crystal & symmetry & theory & result \\
\hline
Sc₂Ni₂Zn₃ & C2/m & r2SCAN & energy above hull 0.0 meV/atom; cohesive energy 3.56 eV/atom; states at Fermi level 0.51 per eV per atom; unenhanced Sommerfeld coefficient 8.47 mJ/(mol K²); density 6.33 g/cm³ \\
Ca₄PuTe₅ & I4/mmm & r2SCAN+rVV10 & energy above hull 12 meV/atom; cohesive energy 4.33 eV/atom; states at Fermi level 0.17 per eV per atom; unenhanced Sommerfeld coefficient 4.0 mJ/(mol K²); density 5.42 g/cm³; formation energy with spin-orbit coupling -1.785 eV/atom \\